First-principles data

Compound & Space group & Case & Method & Fermi-referenced E$_{B}$ [eV] & Core-level shift [eV] & Initial-state core-level shift [eV] & BE shift due to core-hole screening [eV] \\
\hline
hexagonal ZrO & - & Zr 3d core level, reference: zirconium, in space group 194 & DFT-r2SCAN & 180.29 & 1.49 & 1.21 & 0.28 \\
pilsenite (Bi$_{4}$Te$_{3}$) & - & Te 3d core level, reference: NiTe2, in space group 164 & DFT-r2SCAN & 572.95 & 0.33 & -0.12 & 0.46 \\
alpha-V$_{2}$C & - & C 1s core level, reference: graphite, in space group 194 & DFT-r2SCAN & 281.97 & -2.43 & -1.28 & -1.15 \\
δ-Pd$_{2}$Al$_{3}$ & - & Al 2p core level, reference: aluminium, in space group 225 & DFT-r2SCAN & 72.82 & 0.12 & -0.14 & 0.25 \\
tetragonal Y$_{11}$Al$_{2}$Ge$_{8}$ (yttrium aluminum germanide) & I4/mmm, tetragonal & Ge 3d core level, reference: germanium, in space group 227 & DFT-r2SCAN & 28.24 & -1.12 & -0.91 & -0.21 \\
cubic Np$_{2}$C$_{3}$ (neptunium carbide) & I$\bar{4}$3d, cubic & C 1s core level, reference: graphite, in space group 194 & DFT-r2SCAN & 282.49 & -1.91 & -0.62 & -1.29 \\